Calculated properties

2H-silver, +4.5% shear deformation between [0001] and [11-20]; r2SCAN+SOC; density of states within about 0.2 eV of the Fermi level 0.267 states/eV per atom; mean Fermi velocity 14.01 10⁵ m/s; energy relative to the unstrained cell 2.444 meV/atom; shear stress 1.117 GPa
Ti₂Sn in P6₃/mmc; AM05; density of states within about 0.2 eV of the Fermi level 0.610 states/eV per atom
TiW6 in R-3, (11-20) surface, 5.9 Å film; DFT (PBEsol); density of states within about 0.2 eV of the Fermi level 1.179 states/eV per atom
Co₃Al in Fm-3m; OFR2; density of states within about 0.2 eV of the Fermi level 0.932 states/eV per atom; mean Fermi velocity 2.814 10⁵ m/s; spin polarisation near the Fermi level -59.75 %; largest spin moment on one atom 1.771 μB
ZrPt2SSe5 in P3m1; GFN1-xTB (tight binding) (remark: doubtful: it relaxed to a cell whose proportions differ from the given one's by over 8%); density of states within about 0.2 eV of the Fermi level 0.749 states/eV per atom
Ti₂InN in R-3m; PBEsol+SOC; density of states within about 0.2 eV of the Fermi level 0.612 states/eV per atom
molybdenum diselenide (MoSe₂) in R-3m; r2SCAN+rVV10; density of states within about 0.2 eV of the Fermi level 0.357 states/eV per atom
Sc₂Co₃Si in P6₃/mmc, (10-10) surface, t_film = 12.9 Å; HSE06 hybrid DFT; density of states within about 0.2 eV of the Fermi level 0.534 states/eV per atom
SrInZn₂Ga in Imm2; r2SCAN+SOC; density of states within about 0.2 eV of the Fermi level 0.324 states/eV per atom
Au₃Pd₂In in P-6m2; DFT-LDA; density of states within about 0.2 eV of the Fermi level 0.408 states/eV per atom
Ag₂Ni₅ in I4/mmm; DFT (PBEsol); density of states within about 0.2 eV of the Fermi level 1.331 states/eV per atom; spin polarisation near the Fermi level -68.90 %; shear modulus (Hill average) 62.22 GPa; Young's modulus (Hill average) 167.4 GPa; elastic constant C11 276.3 GPa; elastic constant C12 111.0 GPa
In3GaBi4 in R-3m; DFT-LDA; density of states within about 0.2 eV of the Fermi level 0.657 states/eV per atom
IrRh₂NiAl₄ in R-3m, (10-10) surface, t_film = 4.8 Å; HISS; density of states within about 0.2 eV of the Fermi level 0.329 states/eV per atom
GeSn in Pmma; MS0; density of states within about 0.2 eV of the Fermi level 0.073 states/eV per atom
CaMn2Sn2 in I4/mmm; DFT-LDA; density of states within about 0.2 eV of the Fermi level 0.679 states/eV per atom; largest spin moment on one atom 3.018 μB
WZnO₂ in R-3m; r2SCAN meta-GGA; density of states within about 0.2 eV of the Fermi level 0.414 states/eV per atom; mean Fermi velocity 5.925 10⁵ m/s